Calculated properties

| Formula | Space group | System | Method | Remark | Result |
|---|---|---|---|---|---|
| Ag2HgSnTe3S | Cm | electrons | r2SCAN + SOC | The undoped crystal's own electrons and holes change the coefficient by 10 μV/K or more up to 10¹⁸ per cm³ at 300 K, up to 10¹⁹ at 600 K and up to 10¹⁹ at 900 K, and the second set's often at heavier doping and lower temperature too. Those values hang on the gap, and on giving electrons and holes the same relaxation time. r2SCAN usually makes a gap too narrow. HSE06 gives these bands a gap of 0.43 eV | peak thermoelectric power factor per relaxation time at 300 K 3.8 ×10¹⁰ W/(m K² s); peak thermoelectric power factor per relaxation time at 600 K 13 ×10¹⁰ W/(m K² s); peak thermoelectric power factor per relaxation time at 900 K 26 ×10¹⁰ W/(m K² s) |
| tetragonal AgZn2GaS4 | I-42m | CB electrons | r2SCAN + SOC | - | peak thermoelectric power factor per relaxation time at 300 K 1.8 ×10¹⁰ W/(m K² s); peak thermoelectric power factor per relaxation time at 600 K 4.8 ×10¹⁰ W/(m K² s); peak thermoelectric power factor per relaxation time at 900 K 8.5 ×10¹⁰ W/(m K² s) |
| trigonal Ca3Al3TaSi2O14 | P321 | valence-band holes | HSE06 + SOC | - | peak thermoelectric power factor per relaxation time at 300 K 14 ×10¹⁰ W/(m K² s); peak thermoelectric power factor per relaxation time at 600 K 16 ×10¹⁰ W/(m K² s); peak thermoelectric power factor per relaxation time at 900 K 17 ×10¹⁰ W/(m K² s) |
| monoclinic Mg2Ge2As3P | C2 | CB electrons | HSE06 + SOC | - | maximum PF/τ at 300 K with a Seebeck coefficient of at least 100 μV/K in magnitude 22 ×10¹⁰ W/(m K² s) |
| tetragonal ordered In0.75Al0.25Sb | I-42m | valence-band holes | HSE06 + SOC | - | maximum PF/τ at 900 K with a Seebeck coefficient of at least 100 μV/K in magnitude 27 ×10¹⁰ W/(m K² s) |
| orthorhombic BaYCuTe3 | Cmcm | valence-band holes | r2SCAN + SOC | The undoped crystal's own electrons and holes change the coefficient by 10 μV/K or more up to 10¹⁸ per cm³ at 600 K and up to 10¹⁹ at 900 K, and the second set's often at heavier doping and lower temperature too. Those values hang on the gap, and on giving electrons and holes the same relaxation time. r2SCAN usually makes a gap too narrow. HSE06 gives these bands a gap of 0.90 eV | maximum PF/τ at 300 K with a Seebeck coefficient of at least 100 μV/K in magnitude 3.4 ×10¹⁰ W/(m K² s) |
| CoSi3P3 | P21 | holes | r2SCAN + SOC | The undoped crystal's own electrons and holes change the coefficient by 10 μV/K or more up to 10¹⁸ per cm³ at 900 K, and the second set's often at heavier doping and lower temperature too. Those values hang on the gap, and on giving electrons and holes the same relaxation time. r2SCAN usually makes a gap too narrow | peak thermoelectric power factor per relaxation time at 300 K 17 ×10¹⁰ W/(m K² s); peak thermoelectric power factor per relaxation time at 600 K 22 ×10¹⁰ W/(m K² s); peak thermoelectric power factor per relaxation time at 900 K 24 ×10¹⁰ W/(m K² s) |
| Zr2Pt2InSb | I-42d | holes | r2SCAN + SOC | The undoped crystal's own electrons and holes change the coefficient by 10 μV/K or more up to 10¹⁹ per cm³ at 900 K, and the second set's often at heavier doping and lower temperature too. Those values hang on the gap, and on giving electrons and holes the same relaxation time. HSE06 gives these bands a gap of 1.16 eV | peak thermoelectric power factor per relaxation time at 300 K 8.4 ×10¹⁰ W/(m K² s); peak thermoelectric power factor per relaxation time at 600 K 19 ×10¹⁰ W/(m K² s); peak thermoelectric power factor per relaxation time at 900 K 26 ×10¹⁰ W/(m K² s) |
| tetragonal Cu2CrS4 | I-42m | valence-band holes | r2SCAN + SOC | The undoped crystal's own electrons and holes change the coefficient by 10 μV/K or more up to 10¹⁹ per cm³ at 600 K and up to 10²⁰ at 900 K, and the second set's often at heavier doping and lower temperature too. Those values hang on the gap, and on giving electrons and holes the same relaxation time. r2SCAN usually makes a gap too narrow. HSE06 gives these bands a gap of 1.15 eV | peak thermoelectric power factor per relaxation time at 300 K 12 ×10¹⁰ W/(m K² s); peak thermoelectric power factor per relaxation time at 600 K 29 ×10¹⁰ W/(m K² s); peak thermoelectric power factor per relaxation time at 900 K 48 ×10¹⁰ W/(m K² s) |
| orthorhombic AgMgVO4 | Pnma | CB electrons | HSE06 + SOC | - | maximum PF/τ at 300 K with a Seebeck coefficient of at least 100 μV/K in magnitude 4.1 ×10¹⁰ W/(m K² s) |
| Mg2Ti3O8 | P63mc | electrons | r2SCAN + SOC | - | peak thermoelectric power factor per relaxation time at 300 K 23 ×10¹⁰ W/(m K² s); peak thermoelectric power factor per relaxation time at 600 K 39 ×10¹⁰ W/(m K² s); peak thermoelectric power factor per relaxation time at 900 K 44 ×10¹⁰ W/(m K² s) |
| chalcopyrite Ga0.5Al0.5As | I-42d | valence-band holes | HSE06 + SOC | - | peak thermoelectric power factor per relaxation time at 300 K 9.1 ×10¹⁰ W/(m K² s); peak thermoelectric power factor per relaxation time at 600 K 33 ×10¹⁰ W/(m K² s); peak thermoelectric power factor per relaxation time at 900 K 65 ×10¹⁰ W/(m K² s) |
| α-AgGaO2 | - | CB electrons | HSE06 + SOC | - | peak thermoelectric power factor per relaxation time at 300 K 2.7 ×10¹⁰ W/(m K² s); peak thermoelectric power factor per relaxation time at 600 K 7.5 ×10¹⁰ W/(m K² s); peak thermoelectric power factor per relaxation time at 900 K 14 ×10¹⁰ W/(m K² s) |
| monoclinic Cu2CdSiTe2S2 | C2 | valence-band holes | r2SCAN + SOC | The undoped crystal's own electrons and holes change the coefficient by 10 μV/K or more up to 10¹⁸ per cm³ at 900 K, and the second set's often at heavier doping and lower temperature too. Those values hang on the gap, and on giving electrons and holes the same relaxation time. r2SCAN usually makes a gap too narrow. HSE06 gives these bands a gap of 1.55 eV | peak thermoelectric power factor per relaxation time at 300 K 17 ×10¹⁰ W/(m K² s); peak thermoelectric power factor per relaxation time at 600 K 41 ×10¹⁰ W/(m K² s); peak thermoelectric power factor per relaxation time at 900 K 58 ×10¹⁰ W/(m K² s) |
| orthorhombic Ca2Sn | - | valence-band holes | HSE06 + SOC | - | peak thermoelectric power factor per relaxation time at 300 K 3.8 ×10¹⁰ W/(m K² s); peak thermoelectric power factor per relaxation time at 600 K 9.4 ×10¹⁰ W/(m K² s); peak thermoelectric power factor per relaxation time at 900 K 14 ×10¹⁰ W/(m K² s) |
| trigonal BaCa2Bi2 | P-3m1 | CB electrons | HSE06 + SOC | - | peak thermoelectric power factor per relaxation time at 300 K 13 ×10¹⁰ W/(m K² s); peak thermoelectric power factor per relaxation time at 600 K 34 ×10¹⁰ W/(m K² s); peak thermoelectric power factor per relaxation time at 900 K 53 ×10¹⁰ W/(m K² s) |